Simulation summary

When MgCdGe2As4 [I-4] is calculated with r²SCAN and r²SCAN+rVV10 (remark: signs depend on the cell's orientation), the Pockels coefficient r<sub>63</sub> is -4.63 pm/V, the Pockels coefficient r<sub>41</sub> is -4.42 pm/V, the Pockels coefficient r<sub>13</sub> is 0.11 pm/V and the Pockels coefficient r<sub>51</sub> is 0.10 pm/V.